## GdAg2CrO4 (P-3m1)
r²SCAN+U results
conduction-band density-of-states effective mass: 2.2 m₀
effective density of states at the conduction band edge at 300 K: 8e+19 per cm³
energy offset of the next same-spin conduction band: 0.99 eV
energy of the opposite-spin conduction band minimum above the CBM: 0.41 eV
effective mass of a hole (m*_h): 1.4 m₀
m_dh*: 3.1 m₀

## HgCd2Te3 (Cmc21), Te on Cd's site, in the growth that favours it most
r²SCAN+rVV10 with HSE06 band edges results
E_f(q = +2, E_F = E_VBM): 0.91 eV
E_f(q = +1, E_F = E_VBM): 1.03 eV
E_f(q = 0, E_F = E_VBM): 1.23 eV
E_f(q = -1, E_F = E_VBM): 2.37 eV
E_f(q = -2, E_F = E_VBM): 3.26 eV

## Sc5Ti4N7 (R-3m)
r2SCAN results
ρ_calc: 4.54 g/cm3
energy above the convex hull of competing phases: 42 meV/atom
cohesive energy per atom: 6.39 eV/atom
DOS at E_F: 0.39 per eV per atom

## Pt4Sb3As (P-6m2)
r2SCAN results
abs. cross section per particle volume (small sphere in water, 400–700 nm): 20 μm²/μm³
abs. cross section per particle volume (small sphere in water, 700–1350 nm): 3.2 μm²/μm³

## RbLiPb2I6 (R3)
r²SCAN+rVV10 results
ΔE_hull: 60 meV/atom
cohesive energy per atom: 2.75 eV/atom
ρ_calc: 4.99 g/cm3
energy of formation including the spin-orbit interaction: -0.952 eV/atom

## CaCd2Zn2Te5 (R3m), uniaxially strained by -0.75% along [0001]
HSE06 results
cell length a: 4.563 Å
unit cell dimension c: 56.93 Å
ρ_calc: 5.017 g/cm3
average nearest-neighbor distance: 2.752 Å
shortest bond length from Ca to its first coordination sphere: 2.968 Å
largest Ca–ligand distance in the first coordination shell: 3.098 Å

## Cs2Mg4Se3S (Amm2)
PBEsol results
minimum optical phonon frequency ω_min at the Γ point (imaginary modes negative): -35.22 cm⁻¹

## HfZrZn2Ga (Amm2)
r2SCAN results
absorptive part of the interband relative permittivity at 3 eV: 16
absorptive part of the interband relative permittivity at 5 eV: 11

## BaIr2P2 (P3221), Mössbauer hyperfine parameters of 193Ir
r2SCAN results
average isomer shift relative to Ir metal: -0.07 mm/s

## WMoSSe2Te (P3m1), +1% biaxial strain in the (0001) plane
r²SCAN+D3(BJ) results
strain component in the direction normal to (0001): -0.427 %

## LaYBiO2 (I4mm)
r2SCAN results
principal EFG component V_zz at the Bi site: -79.1 ×10²¹ V/m²
Bi-site field-gradient asymmetry parameter: 0.00
Bi quadrupolar coupling constant C_Q (absolute value): 807 MHz
highest pure quadrupole resonance frequency of bismuth: 135 MHz
principal EFG component V_zz at the O site: -1.20 ×10²¹ V/m²
O-site field-gradient asymmetry parameter: 0.30

## wurtzite AlN, substitutional Er on the Al site
r²SCAN with HSE06 band edges results
number of unpaired non-4f electrons (q = +1): 1
number of unpaired non-4f electrons (q = 0): 0.00

## Y5Se6 (C2/m)
r²SCAN+rVV10 results
remark: metallic, and in good metals electrons carry most of the heat
Pugh's ratio B/G: 1.60
speed of longitudinal sound waves: 4.78 km/s
v_t: 2.79 km/s
v_m: 3.10 km/s
Debye characteristic temperature: 314 K
minimum lattice thermal conductivity: 0.67 W/(m·K)

## CaAg8Zn4 (I4/mmm)
r2SCAN results
450 nm reflectance: 78 %
550 nm reflectance: 81 %
633 nm reflectance: 81 %
650 nm reflectance: 82 %

## C12H19O4P (P21)
HSE06 results
calculated VBM–CBM gap: 5.52 eV

## SrLaFeVO6 (P1)
r²SCAN+U results
net magnetic moment μ: 0.00 Bohr magnetons per atom

## La2ZnGeO2 (P63/mmc)
r2SCAN results
E_form: -2.36 eV/atom

## LiTiTe2 (P-3m1)
r2SCAN results
modulus of the Ti atomic spin moment with SO coupling: 0.94 μB
net spin moment with SOC: 1.01 μB per formula unit

## FePd3 (I4/mmm), (112) facet, FePd3 termination above FePd3
r2SCAN results
work function φ: 4.84 eV

## PbSb4Te7 (P-3m1), (10-13) facet
r²SCAN+rVV10 results
E_surf: 0.37 J m⁻²

## CaFe2O4 (I41/amd)
r²SCAN+U results
E_form: -2.11 eV/atom
experimental value: CaFe2O4 (Pnma): formation enthalpy -363.37 kcal/mol (298 K)

## K2Li(SCN)3 (Pna21)
r2SCAN results
volume per atom: 20.4 Å³/atom

## Mg2Hf2(CN2)3N2 (R-3m)
r2SCAN results
remark: or more
heaviest principal electron mass: 50 m₀
hole effective mass in the heaviest direction: 50 m₀

## LBO (LiB3O5), hole transport
r²SCAN + spin-orbit coupling results
remark: The holes are so heavy that they may hop rather than move in bands, which the calculation assumes
thermoelectric power at 900 K and a carrier density of 1e+18 cm⁻³: 802 μV/K
thermoelectric power at 900 K and a carrier density of 1e+19 cm⁻³: 603 μV/K
thermoelectric power at 900 K and a carrier density of 1e+20 cm⁻³: 405 μV/K
thermoelectric power at 900 K and a carrier density of 1e+21 cm⁻³: 206 μV/K

## BaAgBiS3 (P21/m)
r²SCAN+rVV10 results
root-mean-square displacement of silver atoms along a at 298 K: 0.164 Å
RMS atomic displacement (Ag, b axis, 298 K): 0.142 Å
root mean square atomic displacement (Ag, ∥ c, 298 K): 0.123 Å
root-mean-square displacement of barium atoms along a at 298 K: 0.118 Å
RMS atomic displacement (Ba, b axis, 298 K): 0.093 Å
root mean square atomic displacement (Ba, ∥ c, 298 K): 0.111 Å

## HoHO (F-43m), holes
r²SCAN + spin-orbit coupling results
thermoelectric power at 300 K and a carrier density of 1e+18 cm⁻³: 772 μV/K
thermoelectric power at 300 K and a carrier density of 1e+19 cm⁻³: 573 μV/K
thermoelectric power at 300 K and a carrier density of 1e+20 cm⁻³: 376 μV/K
thermoelectric power at 300 K and a carrier density of 1e+21 cm⁻³: 191 μV/K

## Cd5S2Te3 (Imm2), neutral Te vacancy (site 1 of 2), supercell size: 30 atoms
r²SCAN0 results
calculated largest energy gap near the Fermi level: 2.394 eV
calculated ε(lowest unoccupied) − ε(highest occupied): 2.394 eV

## BaAg4Al (P-6m2)
r2SCAN results
ħω_p (intraband, unscreened): 5.30 eV
smallest principal Drude plasma energy ħω_p: 4.05 eV
lowest plasmon frequency: 3.74 eV
width Δ(ħω) of the transparency band above the plasmon: 0.00 eV
Q_LSP (−ε′/ε″) at 633 nm: 1.4
solar absorptance of an opaque sample: 29 %

## SrCrSn(PO4)3 (R-3)
r²SCAN+U results
modulus of the Cr atomic spin moment with SO coupling: 2.44 μB

## Ca5Cu2Sn (I4/mcm)
r2SCAN results
absorptive part of the interband relative permittivity at 0.5 eV: 70
absorptive part of the interband relative permittivity at 0.75 eV: 52
absorptive part of the interband relative permittivity at 1 eV: 22
absorptive part of the interband relative permittivity at 1.25 eV: 13
absorptive part of the interband relative permittivity at 1.5 eV: 14
absorptive part of the interband relative permittivity at 2 eV: 15

## Mn5Co3 (P4/mmm), double counting: fixed, bands: r2scan, kelvin: 600
r²SCAN+DMFT at 600 K with a fixed double counting, paramagnetic results
DMFT-calculated electronic gap of the paramagnet: 0.0 eV
largest long-lived local moment along one axis in paramagnetic DMFT: 3.25 μB
largest instantaneous local magnetic moment along one axis from DMFT: 3.48 μB

## Dy2CoGa8 (P4/mmm), (101) facet, Ga termination above Ga and Dy
r2SCAN results
work function φ: 4.05 eV